Simulation summary

## Mn2Pt5Co in P3m1
PBEsol results
remark: another spin order may be lower
total spin moment: 9.46 μB per formula unit

## Ca9Sb6O2 in I4/m, no. 87
r2SCAN+rVV10 results
net moment: 0.00 μB/formula unit

## Cd4Mn2S3Se3 in P3m1, no. 156
r²SCAN results
remark: another spin order may be lower
total spin moment per formula unit: 10.00 μB

## AuSnTe in Pca2_1, no. 29
optB86b-vdW results
net moment per formula unit: 0.00 μB

## Ba2LaBiO6 in C2/m, no. 12
r2SCANh results
net moment per formula unit: 0.00 μB

## HfTi3Fe2Pd3Sn4 in P4_2mc, no. 105
r²SCAN results
remark: the magnetic order is undecided
net moment: 3.18 μB/formula unit

## AcSbTe in Pnma, no. 62
r2SCAN+rVV10 results
net moment: 0.00 μB/formula unit

## Y3MoO6 in R-3, no. 148
r²SCAN results
remark: other calculations of this phase find no net moment
net magnetic moment per formula unit: 3.0 μB

## CoPt2Zn in I4/mmm, no. 139
PBE results
total spin moment: 2.2 μB per formula unit

## CuCrTeO6 in P312, no. 149
r2SCAN+U results
total magnetic moment: 1.00 μB per formula unit

## phosphoryl nitride in P2_12_12_1, no. 19
r²SCAN results
total spin moment: 0.00 μB per formula unit

## KTcO(AsO4) in P-1
r²SCAN results
total spin moment: 0.00 μB per formula unit

## AlGePo in R-3m, no. 166
rev-vdW-DF2 results
total spin moment: 0.00 μB per formula unit

## BaTb2NiO5 in Immm, no. 71
r2SCAN+rVV10 results
remark: 4f moments left out
net magnetic moment: 0.00 μB per formula unit

## Ti2CuAu3 in P4mm, no. 99
r²SCAN results
remark: another spin order may be lower
magnetic moment: 1.02 μB/formula unit

## Am2AsP in P4/mmm, no. 123
HSE06 results
remark: another spin order may be lower
net moment: 12.0 μB/formula unit